Simulation summary

Task: estimate the r²SCAN result for orthorhombic Mg5Pt2Ag (space group Pbam, #55).
Answer: avg. Bader vol. (Mg) 6.1 Å^3, avg. Bader vol. (Pt) 37.8 Å^3 and avg. Bader vol. (Ag) 31.2 Å^3